Computed values

[r²SCAN] cubic LiBiS2 (#227): electronic permittivity by r2SCAN = 8.62